Simulation summary

| Crystal | Symmetry | Method | Remark | Result |
|---|---|---|---|---|
| B3 magnesium selenide | - | DFT-PBEsol | - | cell volume V (Z = 4) 209.2 Å³ |
| Re3S3Se2Te | Cm, No. 8 | HSE06+D3(BJ) | - | unit cell volume (18 atoms) 332.1 Å³ |
| Sn8RuMn3 | P422, No. 89 | DFT-r2SCAN | - | cell volume V (Z = 1) 246.1 Å³ |
| Ca2LiSiN3 | P2_1/c, No. 14 | DFT-r2SCAN | - | cell volume (Z = 4) 352.8 Å³ |
| Zn4CdS4Se | Imm2, No. 44 | PET-OMat-S (machine-learned potential) | - | cell volume V 439.5 Å³; number of atoms in the cell 20 |
| Hf2In2CCl2 | R-3m | r²SCAN+rVV10 | - | unit cell volume (hexagonal axes) 457.6 Å³; number of formula units Z 3 |
| SrBaSb2 | Cm, No. 8 | r²SCAN+rVV10 | - | volume of the conventional unit cell 297.4 Å³; number of atoms in the cell 8; volume per atom 37.18 Å³ |
| ZnMgO2 | P-4m2, No. 115 | SevenNet-0+D3(BJ) (machine-learned potential) | - | unit cell volume (4 atoms) 48.35 Å³; volume per atom 12.09 Å³ |
| HgZnPd10 | C2/m, No. 12 | HISS | - | cell volume V (24 atoms) 365.1 Å³; volume per atom 15.21 Å³ |
| CdBaLi7 | Amm2, No. 38 | DFT-r2SCAN | - | unit-cell volume (Z = 2) 454.9 Å³ |
| Sn2InFe3 | P6/mmm, No. 191 | SCAN | not the ground state | conventional cell volume 106.8 Å³; number of atoms in the cell 6; volume per atom 17.79 Å³ |
| SbB3P3As | Cm, No. 8 | PET-OMat-S (machine-learned potential) | - | unit cell volume (Z = 2) 271.8 Å³ |
| Sr2NiRuO6 | Fm-3m | r²SCAN+U | - | cell volume 481.2 Å³; number of formula units Z 4 |
| Ga3LiNa2Te6 | I4/mcm, No. 140 | r²SCAN+rVV10 | - | unit cell volume (Z = 4) 1331 Å³ |
| GaInAu2Te4 | I-42m, No. 121 | r²SCAN+rVV10 | - | volume of the conventional unit cell 498.7 Å³; number of formula units Z 2 |
| BaSb2Po5 | P4/mmm, No. 123 | DFT-r2SCAN | - | unit cell volume 303.4 Å³; number of formula units Z 1; volume per atom 37.93 Å³ |
| FeNi3 | I4/mmm, No. 139 | DFT-PBE | - | unit-cell volume 88.75 Å³; number of formula units Z 2 |
| marcasite-type ruthenium diarsenide | - | r²SCAN+rVV10 | - | volume of the unit cell (6 atoms) 100.5 Å³ |
| Cs4Ge3S3 | Fmm2, No. 42 | DFT-r2SCAN | - | unit cell volume (Z = 4) 1477 Å³; volume per atom 36.92 Å³ |
| Sr2OF2 | Pnma, No. 62 | r²SCAN+rVV10 | - | unit-cell volume 312.6 Å³; number of formula units Z 4 |
| PdCoSrO6 | P312, No. 149 | DFT-PBEsol | - | unit cell volume (9 atoms) 115.8 Å³; volume per atom 12.87 Å³ |
| KZrSbO5 | C2/c | SevenNet-l3i5 (machine-learned potential) | - | volume of the unit cell (32 atoms) 527.7 Å³ |
| InCuAu2 | I4/mmm, No. 139 | PET-OMAD-S (machine-learned potential) | - | volume of the unit cell 132.6 Å³; number of atoms in the cell 8 |
| zirconium nitride | P6_3/mmc, No. 194 | DFT (LDA) | - | conventional cell volume 46.61 Å³; number of formula units Z 2 |